r²SCAN+rVV10 predicts that triclinic C₂₀H₁₃ClS [P-1, no. 2] has an E(VB) − E(VB−1) of 0.00 eV.
r2SCAN predicts that cubic TaCo₂ [Fd-3m, no. 227] (external pressure of 12 GPa) has a net magnetic moment μ of 1.01 μ_B/atom.
r²SCAN+rVV10 predicts that rhombohedral Rb₃NpSb₃Se₈ [R-3m, no. 166] has a m_e* (DOS) of 4.6 m_e, an effective DOS N_c (T = 300 K) of 2.5e+20 per cm³, an energy offset of the next same-spin conduction band of 0.00 eV, a hole effective mass of 0.84 m_e, a hole density-of-states effective mass of 0.97 m_e and an effective valence band density of states (300 K) of 2.4e+19 per cm³.
r2SCAN gives the (103) tetragonal Fe₃Al₂Si₃ surface [P-4n2, no. 118] (remark: perhaps lowered by a distortion) a surface energy of 1.75 J/m².
r²SCAN with HSE06 band edges predicts that a W-for-Sb substitution in rhombohedral lithium hexafluoroantimonate(V) [R-3, no. 148] (remark: further charges may be stable) has a full width at half maximum of the emission band at 300 K for hole capture at charge 0 of 0.84 eV.
RPA+ on HSE06's orbitals gives V migration by the interstitial mechanism in ZnTe (zinc-blende, charge 0, unpaired electrons: 3) (remark: The search reached its limit of time before it had tried every likely hop, so a lower path is likelier than usual; In r2SCAN, at the highest saddle, a mostly filled level lies 0.31 eV above the host's conduction edge, so with that method's gap the defect may not hold this charge there; If the spin changes on the way, to 5 unpaired electrons, the barrier in r2SCAN could be as low as 0.73 eV; If the spin changes on the way, to 5 unpaired electrons, the barrier in HSE06 could be as low as 0.82 eV; this method missed its lab check) an energy barrier for migration in three dimensions of 1.00 eV.
r2SCAN gives rhombohedral double perovskite Ba₂BiSbO₆ an oxygen electric field gradient (V_zz) of 9.23 ×10²¹ V/m², a η of the EFG at O of 0.04, a modulus of the oxygen nuclear quadrupole coupling e²Qq/h of 5.71 MHz and a highest zero-field quadrupole resonance frequency of the O nuclei of 1.71 MHz.
r2SCAN gives tetragonal CaAu₄Zn₉ [I4/mcm, no. 140] a NN Zn–Zn separation of 2.55 Å, a shortest Au–Zn distance of 2.58 Å and a shortest Ca–Zn distance of 3.55 Å.
HSE06 gives a missing Ga atom paired with an In-for-Ga substitution in gallium(III) arsenide (remark: In_Ga–v_Ga can rearrange into a lower defect; v_Ga can rearrange into a lower defect) a binding energy of the complex for In_Ga× + v_Ga× -> (In_Ga-v_Ga)× (positive if bound) of 0.07 eV, a binding energy of the complex for In_Ga× + v_Ga′ -> (In_Ga-v_Ga)′ (positive if bound) of 0.11 eV, a binding energy of the complex for In_Ga× + v_Ga′′ -> (In_Ga-v_Ga)′′ (positive if bound) of 0.13 eV and a binding energy of the complex for In_Ga× + v_Ga′′′ -> (In_Ga-v_Ga)′′′ (positive if bound) of 0.08 eV.
r²SCAN+rVV10 with HSE06 band edges gives Cmcm BaCu4S3(010) on R-3m NaTmS2(0001) (remark: 4f levels left out) a valence band lineup (film measured from the substrate) of 1.75 eV and a conduction band lineup (film measured from the substrate) of -0.55 eV.
r2SCAN gives monoclinic Y₅O₄(SeO₃)₂Cl₃ [C2/m, no. 12] an occupation n_4d per Y atom of 1.2, an yttrium 4d band centre (filled states only, valence band top at zero) of -2.39 eV, an occupation n_4p per Se atom of 2.1, a selenium 4p band centre (filled states only, valence band top at zero) of -5.22 eV, an occupation n_3p per Cl atom of 5.5 and a chlorine 3p band centre (filled states only, valence band top at zero) of -1.28 eV.
r²SCAN+rVV10 gives triclinic KGaTe₃ [P1, no. 1] a tellurium 5s band centre (filled states only, valence band top at zero) of -10.57 eV, an occupation n_5p per Te atom of 4.4 and a tellurium 5p band centre (filled states only, valence band top at zero) of -1.98 eV.
r²SCAN+rVV10 with HSE06 band edges gives the ZnGeN₂(100) [Pna2₁]/B₆As(01-12) [R-3m] interface a valence band lineup (film measured from the substrate) of -0.57 eV and a conduction band lineup (film measured from the substrate) of -0.70 eV.
r²SCAN+rVV10 gives monoclinic Al₂Sn₂Se₅ [C2/m, no. 12] a shear modulus of 10.4 GPa, a Young's modulus of elasticity of 28.0 GPa, a Poisson's ratio ν of 0.34, a crystal density of 4.35 g/cm³, a B of 27.9 GPa and a universal anisotropy of 1.9.
r²SCAN+U gives monoclinic manganese(III) arsenate [P2₁/c, no. 14] (calculated at 300 K) a median free path of the heat carriers of 12 nm, a median v_g of heat-carrying phonons of 2.6 km/s and a median τ of heat-carrying phonons of 4.3 ps.
r²SCAN + SOC gives monoclinic AgRh(SO₄)₂ [C2/m, no. 12] a Seebeck coefficient α at 900 K without doping of -155 μV K⁻¹.
r2SCAN predicts that cubic Mg₂IrAg [Fm-3m, no. 225] has an Ir 5d partial density of states at the Fermi level per eV per Ir atom of 0.46 and an Ag 4d partial density of states at the Fermi level per eV per Ag atom of 0.058.
r2SCAN predicts that cubic La₂Y₂Pt₃ [I2₁3, no. 199] has a La 5d partial density of states at the Fermi level per eV per La atom of 1.00, a La 4f partial density of states at the Fermi level per eV per La atom of 0.14, an Y 4d partial density of states at the Fermi level per eV per Y atom of 0.83 and a Pt 5d partial density of states at the Fermi level per eV per Pt atom of 0.14.
r2SCAN predicts that tetragonal CaLaNi₄Ge₄ [P4/mmm, no. 123] has a C11 of 188 GPa, a C12 of 57.5 GPa, a C13 of 76.7 GPa, a C33 of 143 GPa, a C44 of 40.4 GPa and a C66 of 35.0 GPa.
PBEsol gives the (100) tetragonal LaAgO surface [P4/nmm, no. 129] (6.0 Å thick film) a CBM depth below vacuum of 2.26 eV.
r²SCAN+rVV10 predicts that monoclinic Y₆CTe₂ [P2₁/c, no. 14] has a product of resistivity and electron mean free path along the least favourable axis of 51.0 ×10⁻¹⁶ Ω m² and a spin polarization P of the electric current of 12 %.
r²SCAN+rVV10 with HSE06 band edges gives CaFI/MoS₂ bilayer (remark: this method failed a lab check: barrier for holes) a valence band lineup (bottom layer measured from the top layer) of 0.795 eV.
r²SCAN+rVV10 predicts that monoclinic MnTeS₄ [P2/m, no. 10] has a net magnetic moment μ of 0.00 μ_B/atom.
r2SCAN predicts that orthorhombic TiRhZn₂ [Pmmn, no. 59] has a real permittivity ε′ at 633 nm of -0.46 and an imaginary permittivity ε″ at 633 nm of 20.
HSE06 with spin-orbit coupling predicts that hexagonal Mg₂PbAs₂ [P6₃/mmc, no. 194] has a minimum direct gap minus fundamental gap from HSE06 with spin-orbit coupling of 0.52 eV and a decrease in the HSE06 bandgap on including SOC of 0.26 eV.
PBEsol gives orthorhombic GaAlN₂ [Pmn2₁, no. 31] (-4.5% (001) biaxial strain, out-of-plane dimension fixed) an energy difference ΔE with respect to the unstrained lattice of 77.12 meV per atom and a direction-averaged in-plane stress σ_ip (positive for tension) of -26.93 GPa.
r²SCAN+rVV10 gives tetragonal Ca₂MoO₅ [I4mm, no. 107] an average volume per atom of 15.7 A^3/atom.
r²SCAN+rVV10 shifted to the HSE06 gap predicts that rhombohedral ScH₂Cl [R-3m, no. 166] has a computed energy difference ΔE (absorption onset minus band gap) of 0.16 eV, a threshold energy for direct absorption of 10 per micrometer of 0.94 eV, an α_dir(589 nm) of 11 per μm and an ideal solar cell efficiency η (thickness L = 0.5 μm, direct absorption) of 22.6 %.
SOGGA11 predicts that Sc2PdZn [P4/mmm] has a near-Fermi-level density of states (DOS, window half-width ≈ 0.4 eV) of 0.718 states/eV per atom.
r2SCAN predicts that orthorhombic ScTi₃N₄ [Cmmm, no. 65] has a Sc 3d partial density of states at the Fermi level per eV per Sc atom of 0.23, a Ti 3d partial density of states at the Fermi level per eV per Ti atom of 0.79 and a N 2p partial density of states at the Fermi level per eV per N atom of 0.095.
r²SCAN+rVV10 predicts that monoclinic uranium oxytribromide [C2/m, no. 12] has a net magnetic moment μ of 0.00 μ_B/atom.
PBEsol gives monoclinic In₄NP₂As [Pm, no. 6] a formation energy from the elements of -0.06 eV/atom.